Computed values

* B2 Ti1 V2 (#127): r2SCAN small-sphere absorption in water over the 400–700 nm range 12 μm²/μm³, small-sphere absorption in water over the 700–1350 nm range 5.4 μm²/μm³
* Al1 Ir1 Ni1 Ta1 (#216): r2SCAN small-sphere absorption in water over the 400–700 nm range 9.9 μm²/μm³, small-sphere absorption in water over the 700–1350 nm range 3.0 μm²/μm³
* La1 Mg1 Ni1 Sn2 (#129): r2SCAN small-sphere absorption in water over the 400–700 nm range 15 μm²/μm³, small-sphere absorption in water over the 700–1350 nm range 5.7 μm²/μm³
* Sr2Au3P (Fmmm): r2SCAN small-sphere absorption in water over the 400–700 nm range 23 μm²/μm³, small-sphere absorption in water over the 700–1350 nm range 4.0 μm²/μm³
* In3 Pt4 Sb1 Sr2 (#115): r2SCAN small-sphere absorption in water over the 400–700 nm range 28 μm²/μm³, small-sphere absorption in water over the 700–1350 nm range 4.2 μm²/μm³
* K2PaTeO6 (P4mm): r2SCAN small-sphere absorption in water over the 400–700 nm range 2.6 μm²/μm³, small-sphere absorption in water over the 700–1350 nm range 6.5 μm²/μm³
* P3 Pd1 (#204): r2SCAN small-sphere absorption in water over the 400–700 nm range 12 μm²/μm³, small-sphere absorption in water over the 700–1350 nm range 4.4 μm²/μm³
* LaSc5Ru4 (P4/mmm): r2SCAN small-sphere absorption in water over the 400–700 nm range 16 μm²/μm³, small-sphere absorption in water over the 700–1350 nm range 7.8 μm²/μm³